First-principles data

LuBiO4 (C2/c) / r²SCAN / unsigned quadrupole coupling constant (QCC) of Bi 204 MHz / maximum bismuth nuclear quadrupole resonance (NQR) frequency 33.9 MHz